Calculated properties

| Formula | Space group | Theory | Remark | Result |
|---|---|---|---|---|
| AlCu | P4/mmm | PBE | - | cell volume (Z = 1) 27.04 Å³; volume per atom 13.52 Å³ |
| B<sub>2</sub>NP | R3m, rhombohedral | PET-OMAD-S (machine-learned potential) | - | cell volume (hexagonal axes) 104.1 Å³; number of atoms in the cell 12 |
| CdFeTe<sub>2</sub> | P-4m2, tetragonal | MACE-MPA-0 (machine-learned potential) | - | cell volume (4 atoms) 129.5 Å³; volume per atom 32.37 Å³ |
| K<sub>2</sub>PtC<sub>6</sub>Sb<sub>2</sub> | P-3m1, trigonal | r²SCAN | - | cell volume (Z = 1) 203.9 Å³ |
| Zn<sub>2</sub>HfSnO<sub>6</sub> | R3, rhombohedral | PBE | - | cell volume (hexagonal axes) 355.9 Å³; number of atoms in the cell 30 |
| Cu2Ge4Sb5As | Cm | PET-OMat-S (machine-learned potential) | - | cell volume (24 atoms) 664.5 Å³ |
| SbInO<sub>3</sub> | Cm, monoclinic | LDA | - | cell volume (Z = 2) 152.1 Å³ |
| LiAgIn2S4 | I-4 | WC | - | cell volume 371.6 Å³; number of formula units Z 2 |
| YAl<sub>3</sub>N<sub>4</sub> | P3m1, trigonal | PBE | - | cell volume 98.94 Å³; number of formula units Z 1 |
| V<sub>11</sub>Al | Immm, orthorhombic | r²SCAN | - | cell volume (24 atoms) 328.3 Å³; volume per atom 13.68 Å³ |
| K2NiPbO4 | P2/m | r²SCAN | - | cell volume (Z = 1) 111.6 Å³ |
| Sc<sub>4</sub>Ir<sub>2</sub>Pt | R-3m, rhombohedral | BEEF-vdW | - | cell volume (hexagonal axes) 403.7 Å³; number of formula units Z 3; volume per atom 19.22 Å³ |
| BaCu<sub>2</sub>As<sub>2</sub> | I4/mmm, tetragonal | r²SCAN | - | cell volume 208.2 Å³; number of atoms in the cell 10 |
| Mo3Bi2 | I4/mmm | r²SCAN | - | cell volume 221.4 Å³; number of atoms in the cell 10 |
| Bi<sub>4</sub>NiS<sub>7</sub> | C2/m, monoclinic | r²SCAN | - | cell volume 578.2 Å³; number of atoms in the cell 24; volume per atom 24.09 Å³ |
| ordered W<sub>0.5</sub>Mo<sub>0.5</sub>ZrSe<sub>4</sub> | Pmm2, orthorhombic | GFN1-xTB (tight binding) | doubtful: it relaxed to a cell whose proportions differ from the given one's by over 8% | cell volume (12 atoms) 258.7 Å³ |
| HgTlAs3O6 | R3 | MACE-MPA-0 (machine-learned potential) | - | cell volume (hexagonal axes) 683.4 Å³; number of formula units Z 3; volume per atom 20.71 Å³ |
| AgHF2 | R-3m | SevenNet-l3i5 (machine-learned potential) | - | cell volume (hexagonal axes) 178.9 Å³; number of atoms in the cell 12 |
| BeCd<sub>2</sub>ZnSe<sub>4</sub> | R3m, rhombohedral | r²SCAN | - | cell volume (hexagonal axes) 582.4 Å³; number of formula units Z 3 |
| Ba<sub>3</sub>Hf<sub>2</sub>SnO<sub>9</sub> | P-3m1, trigonal | MACE-MPA-0 (machine-learned potential) | - | cell volume (Z = 1) 221.4 Å³ |
| MgIrLi<sub>2</sub> | I4/mmm, tetragonal | mBEEF | - | cell volume (8 atoms) 112.0 Å³; volume per atom 14.00 Å³ |
| Rb<sub>5</sub>NaSOTe | P4mm, tetragonal | r²SCAN | - | cell volume (Z = 1) 380.0 Å³ |
| ZrHf<sub>2</sub>Nb<sub>2</sub>N<sub>5</sub> | Imm2, orthorhombic | PBE | - | cell volume 229.1 Å³; number of formula units Z 2; volume per atom 11.45 Å³ |
| Cs4PCl | R-3m | r2SCAN+rVV10 | - | cell volume (hexagonal axes) 850.7 Å³; number of formula units Z 3; volume per atom 47.26 Å³ |
| θ-Al2Cu | I4/mcm | PBE | - | cell volume 178.4 Å³; number of atoms in the cell 12 |
| NaAgLu<sub>2</sub>O<sub>4</sub> | I-4m2, tetragonal | AM05 | - | cell volume 212.4 Å³; number of formula units Z 2 |
| Sn<sub>2</sub>GeTeSe<sub>3</sub> | P1, triclinic | PBEsol | - | cell volume 183.6 Å³; number of atoms in the cell 7 |
| SrCaNiGa | R3m, rhombohedral | SevenNet-l3i5 (machine-learned potential) | - | cell volume (hexagonal axes) 360.8 Å³; number of atoms in the cell 12; volume per atom 30.06 Å³ |
| InPd<sub>2</sub>SbBi | C2/m, monoclinic | PBEsol | - | cell volume (20 atoms) 444.0 Å³ |
| Ta<sub>3</sub>W<sub>5</sub> | Im-3m, cubic | r²SCAN | - | cell volume (16 atoms) 264.3 Å³ |
| Nb<sub>7</sub>Mo<sub>4</sub>ReO<sub>32</sub> | P1, triclinic | HSE06 | - | cell volume 611.2 Å³; number of atoms in the cell 44 |
| V2CuAl | I4/mmm | BLYP | - | cell volume 110.6 Å³; number of formula units Z 2; volume per atom 13.83 Å³ |